r2SCAN predicts that HfPd₄Al₃ [R3̄m, No. 166] has a unit cell volume (hexagonal axes) of 367.0 Å³, a number of formula units Z of 3 and a volume per atom of 15.29 Å³.

PBE predicts that tetragonal perovskite bismuth cobaltate has a unit cell volume of 67.60 Å³ and a number of formula units Z of 1.

r2SCAN gives Sr₂PaO₄ [Pbam, No. 55] a unit-cell volume of 231.8 Å³ and a number of atoms in the cell of 14.

r²SCAN+U predicts that CoPO₄ (cobalt(III) phosphate) [C222₁, No. 20] has a unit cell volume (Z = 4) of 344.9 Å³ and a volume per atom of 14.37 Å³.

EAM (force field) gives CoPt₂Ni₄ [C2/m, No. 12] a unit cell volume of 164.8 Å³, a number of atoms in the cell of 14 and a volume per atom of 11.77 Å³.

r²SCAN+U predicts that Ag3Ni(PO4)2 [C2/m] has a unit-cell volume (Z = 2) of 327.0 Å³.

r²SCAN+rVV10 predicts that Zr₃TeSe [I4mm, No. 107] has a volume of the unit cell of 234.3 Å³ and a number of atoms in the cell of 10.

MACE-MPA-0+D3(BJ) (machine-learned potential) predicts that InAl3As2Sb2 [R3m] has a cell volume (hexagonal axes) of 651.7 Å³ and a number of formula units Z of 3.

PET-OMat-S (machine-learned potential) gives Ca₂Pd₂Ge [Fdd2, No. 43] a volume of the conventional unit cell of 878.7 Å³ and a number of atoms in the cell of 40.

MACE-MPA-0 (machine-learned potential) gives InGaSbAs [Cm, No. 8] a unit cell volume (16 atoms) of 475.9 Å³.

MACE-MPA-0 (machine-learned potential) gives Ge₂Sc₂SeTe₄ [Cm, No. 8] a unit cell volume of 508.8 Å³, a number of formula units Z of 2 and a volume per atom of 28.26 Å³.

r2SCAN gives ZrNiAl-type YPdAl a unit cell volume (Z = 3) of 178.6 Å³.

r2SCAN gives LiRuO₂ [Pnnm, No. 58] a unit cell volume (8 atoms) of 69.44 Å³.

HSE06 predicts that W3VSi2C6 [P3m1] has a volume of the conventional unit cell of 139.3 Å³, a number of formula units Z of 1 and a volume per atom of 11.61 Å³.

MACE-MPA-0 (machine-learned potential) predicts that AgCrS₂ (silver chromium disulfide) [C2/m, No. 12] (remark: doubtful) has a unit cell volume (Z = 2) of 160.3 Å³.

rev-vdW-DF2 gives PbP [P3̄m1, No. 164] a unit cell volume of 97.75 Å³ and a number of formula units Z of 2.